Simulation summary

Task: estimate the SevenNet-0 (machine-learned potential) result for BaPAs (space group P2_1/m).
Answer: unit cell volume (6 atoms) 170.1 Å³

Task: estimate the r2SCAN result for AlTi2N (space group P6_3/mmc).
Answer: unit cell volume (8 atoms) 104.8 Å³

Task: estimate the r2SCAN+rVV10 result for Chevrel-phase Mo3Te4.
Answer: unit cell volume (hexagonal axes) 1075 Å³ and number of formula units Z 6

Task: estimate the rev-vdW-DF2 result for Sn3Ge2C (space group I-4m2).
Answer: unit cell volume (Z = 2) 304.5 Å³

Task: estimate the OFR2 result for Mg2Y (space group P6/mmm).
Answer: unit cell volume 76.43 Å³, number of formula units Z 1 and volume per atom 25.48 Å³

Q: What does r2SCAN+rVV10 give for RhLa3Te2 (space group I4/mmm)?
A: The unit cell volume is 382.1 Å³ and the number of atoms in the cell is 12.

Q: What does PBE give for BaSr3Sn4O12 (space group Im-3m)?
A: The unit cell volume (40 atoms) is 575.9 Å³ and the volume per atom is 14.40 Å³.

Q: What does r2SCAN+rVV10 give for Er3HoTl4S8 (space group R-3m)?
A: The unit cell volume (hexagonal axes) is 1210 Å³, the number of formula units Z is 3 and the volume per atom is 25.20 Å³.